Simulation summary

At the DFT (r2SCAN) level, a dilute Ta-for-Ti substitution in Ti$_{8}$CN$_{7}$ [Fm$\bar{3}$m, #225] (remark: with a chemical potential of -2.24 eV for the replaced atom) shows a solution energy referenced to the solute's elemental chemical potential of -0.82 eV.
According to r2SCAN+U, Na$_{2}$CaUCl$_{8}$ [P2/m, #10] has a mean Bader effective charge Q$_{B}$ of Na of 0.89 e, a mean Bader effective charge Q$_{B}$ of Ca of 1.61 e, a mean Bader effective charge Q$_{B}$ of U of 2.46 e and a mean Bader effective charge Q$_{B}$ of Cl of -0.73 e.
At the r2SCAN+rVV10 level, a-Si$_{0.6}$Al$_{0.4}$O$_{1.08}$N$_{0.48}$ (remark: a learned potential made the glass) shows a Cahill-Watson-Pohl minimum thermal conductivity at T = 300 K of 1.4 W/m·K, a high-temperature amorphous limit of thermal conductivity (Cahill–Pohl) of 1.8 W/m·K, a speed of sound (longitudinal) of 8.01 km s⁻¹ and a transverse sound speed c$_{T}$ of 4.53 km s⁻¹.
According to DFT (r2SCAN), the neutral Sb vacancy in YCd$_{2}$SbO$_{6}$ [R3, #146] (40-atom cell, from the pure elements) has an energy of formation of 14.07 eV.